Computed values

Cu<sub>3</sub>Gd<sub>11</sub>CeBaO<sub>24</sub> (P1), (101) slab by r2SCAN (remark: may be polar) → surface formation energy 0.95 J m⁻²
SrAg2Al5 (Immm), (103) surface, ending in Ag over 2 Al by r2SCAN → WF 3.96 eV
C<sub>13</sub>H<sub>14</sub>Br<sub>2</sub> (P-1) by r2SCAN+rVV10 shifted to the HSE06 gap → refractive index at 589 nm at 38° to the c axis 1.67, refractive index n at 29° from [100] (λ = 589 nm) 1.73, refractive index at 589 nm for light polarized at 18° to b 1.76
MgGeP<sub>2</sub>(001) grown on AlGaAs<sub>2</sub>(001) [zincblende (100)] by HSE06 (remark: not checked against measurements) → E<sub>v</sub>(MgGeP<sub>2</sub>) - E<sub>v</sub>(AlGaAs<sub>2</sub>) -0.40 eV, E<sub>c</sub>(MgGeP<sub>2</sub>) - E<sub>c</sub>(AlGaAs<sub>2</sub>) -0.09 eV
Ir-Pd compound IrPd<sub>8</sub> (I4/mmm) by r2SCAN → Pd–Pd nearest-neighbor distance 2.72 Å, shortest Ir–Pd distance 2.74 Å
Mg2Sn2AsP3 (C2) by r2SCAN+rVV10 and r2SCAN (remark: signs depend on the cell's orientation) → piezoelectric matrix element e<sub>34</sub> (stress-charge form) 0.09 C/m2, piezoelectric matrix element e<sub>36</sub> (stress-charge form) 0.07 C/m2
Mn2FeSi (F-43m) by r2SCAN → G 100 GPa, Young's modulus of elasticity 241 GPa, transverse contraction ratio 0.21, crystal density 7.13 g/cm³, bulk modulus −V(∂P/∂V) 136 GPa, Ranganathan–Ostoja-Starzewski anisotropy index 1.5
PrMg<sub>2</sub>(100) on a K(100) substrate, coincidence cell 3 by r2SCAN+rVV10 → separation work 0.689 J m⁻², closest atomic contact across the interface 3.51 Å, contact potential difference 1.18 eV
tin tungsten fluoride (SnWF<sub>5</sub>) (C2/c) by r2SCAN+U → CBM effective mass 0.70 mₑ
SnNa<sub>2</sub>GeP<sub>2</sub> (P3m1) by r2SCAN + spin-orbit coupling → valence-band spin splitting Δ<sub>v</sub> 7 meV, SOC-induced conduction-band spin splitting 24 meV
C18H8O2S2 (P21/c) by r2SCAN+rVV10 → energy above the ground-state hull 233 meV per atom, E<sub>coh</sub> per atom 5.67 eV/atom, crystal density 1.73 g/cm³
Mn5Co (P-62m), +1.5% shear strain between [0001] and [11-20] by WC → N(E) within ~0.2 eV of E<sub>F</sub> 1.235 states/eV per atom
BeAg2I4 (I-42m) by GFN1-xTB (tight binding) → elastic modulus C<sub>13</sub> 14.81 GPa, elastic modulus C<sub>33</sub> 30.45 GPa, elastic modulus C<sub>44</sub> 9.24 GPa, isotropic Poisson ratio (VRH) 0.314, isotropic aggregate V<sub>P</sub> 2.250 km s⁻¹, v<sub>t</sub> (polycrystal) 1.171 km s⁻¹
Hg<sub>2</sub>SeTe (P3m1), under 0.5 GPa pressure by Stillinger-Weber (force field) → lowest q = 0 optical phonon frequency ν<sub>opt</sub> (minus sign if imaginary) 19.64 1/cm
In<sub>0.9375</sub>Al<sub>0.0625</sub>As<sub>0.3125</sub>P<sub>0.6875</sub>–CdSSe (Se content 6.25%) heterointerface, (110) orientation, at the in-plane lattice constant of InP by HSE06 + spin-orbit coupling (remark: this method failed a lab check: barrier for electrons) → E<sub>c</sub>(CdS<sub>0.9375</sub>Se<sub>0.0625</sub>) - E<sub>c</sub>(In<sub>0.9375</sub>Al<sub>0.0625</sub>As<sub>0.3125</sub>P<sub>0.6875</sub>) -0.165 eV
sodium plutonium oxide (NaPuO<sub>2</sub>) (C2/c) by r2SCAN+U → magnetisation μ<sub>0M</sub> 0.97 T
Al<sub>17</sub>O<sub>21</sub>N<sub>3</sub> (Cm), (010) slab by r2SCAN+rVV10 → surface formation energy 2.36 J m⁻²
cadmium zinc telluride (CdZnTe<sub>2</sub>) (P-4m2) by r2SCAN → crystal density 5.66 g/cm³, E<sub>compound</sub> − E<sub>competing</sub> phases 13 meV per atom, E<sub>coh</sub> per atom 2.33 eV/atom
Cu2Ga2Te3S (C2), Mg on Ga's site, in the growth that favours it most by r2SCAN+rVV10 with HSE06 band edges → formation energy (charge 0, Fermi level at VBM) 1.12 eV, formation energy (charge -1, Fermi level at VBM) 1.16 eV
Zn<sub>2</sub>ICl<sub>3</sub> (Pmm2) by r2SCAN+rVV10 → hole density-of-states effective mass 2.3 mₑ, effective density of states in the valence band at room temperature 8.6e+19 cm^-3, energy offset between the first and second valence bands 1.80 eV
double perovskite IrCuLa<sub>2</sub>O<sub>6</sub> (P-1) by r2SCAN+U → magnetisation μ<sub>0M</sub> 0.18 T, spin polarization P at the Fermi energy -100 %
BeGeAsP (Cc) by r2SCAN → bulk/shear modulus ratio 1.30, longitudinal wave velocity 6.36 km s⁻¹, shear-wave speed c<sub>s</sub> 3.92 km s⁻¹, Debye sound velocity v<sub>D</sub> 4.33 km s⁻¹, θ<sub>Debye</sub> 486 K, amorphous limit of the lattice thermal conductivity 1.1 W m-1 K-1
HfZrN2 (R-3m) by r2SCAN with the coupling to phonons → γ (r2SCAN) 5.47 mJ/(mol K²)
PbSiO<sub>4</sub> (P2/c) by r2SCAN (remark: without LO-TO splitting) → maximum zone-center phonon frequency (no LO-TO splitting) 818 1/cm
titanium ditelluride (R-3m) by r2SCAN+rVV10 → ε<sub>2</sub> at 3 eV excluding the intraband (Drude) term 11, ε<sub>2</sub> at 5 eV excluding the intraband (Drude) term 4.0
manganese iron telluride (MnFeTe<sub>2</sub>) (P-4m2) by r2SCAN+rVV10 → effective mass of electrons in the (001) plane 3.3 mₑ, electron effective mass along the c axis 11 mₑ
rock salt-type VN(001) with a TiN(001) overlayer by r2SCAN+rVV10 → ideal work of separation (W<sub>sep</sub>) 1.34 J m⁻², W<sub>ad</sub> (capped at 2γ_metal) 1.34 J m⁻², angle of contact 105 degrees, film–substrate separation 2.54 Å
copper magnesium aluminum oxide (CuMg<sub>14</sub>AlO<sub>16</sub>) (P4/mmm) by r2SCAN → main component V<sub>zz</sub> of the EFG tensor at Cu -4.87 ×10²¹ V/m², quadrupole asymmetry parameter for copper 0.00, abs(C<sub>Q</sub>) for Cu 25.9 MHz, highest NQR transition frequency for Cu 12.9 MHz, main component V<sub>zz</sub> of the EFG tensor at Al 3.04 ×10²¹ V/m², quadrupole asymmetry parameter for aluminum 0.00
titanium nitride, dilute Si solute by r2SCAN (remark: it replaces Ti; with a chemical potential of -2.86 eV for the replaced atom) → solution enthalpy referenced to the pure solute element 1.00 eV
Zn3Ta2O8 (C2/c) by r2SCAN → κ<sub>L</sub> along a at room temperature (BTE, r2SCAN) 6.33 W m-1 K-1, r2SCAN lattice thermal conductivity κ<sub>L</sub> in the b direction at room temperature from the phonon Boltzmann equation 5.40 W m-1 K-1, lattice contribution to the c-axis thermal conductivity at room temperature from Boltzmann transport theory at the r2SCAN level 5.66 W m-1 K-1, Λ<sub>50</sub> at room temperature (phonon BTE, r2SCAN) 98.8 nm, isotopically pure average lattice thermal conductivity at room temperature (r2SCAN, BTE) 5.64 W m-1 K-1, r2SCAN BTE 4ph share of heat-carrying phonon scattering at room temperature 6.6 %
iron tin fluoride (Fe<sub>7</sub>Sn<sub>7</sub>F<sub>34</sub>) (C2/m), lattice fixed to that of Fe<sub>7</sub>Pb<sub>7</sub>F<sub>34</sub> by LDA+U → net spin moment 0.71 μ_B/atom
B<sub>7</sub>N<sub>4</sub>P<sub>3</sub> (I-4m2), under uniaxial strain of +1% in the [100] direction by PBEsol → atomic volume 8.1 Å3/atom